Calculated properties

Pt5Cu (P4/mmm)
functional: DFT-HSE06
cell volume (6 atoms): 87.71 Å³

rhombohedral magnesium zinc telluride (MgZnTe2) (R3m)
functional: MACE-MPA-0+D3(BJ) (machine-learned potential)
volume of the conventional unit cell (hexagonal axes): 740.1 Å³
number of atoms in the cell: 24
volume per atom: 30.84 Å³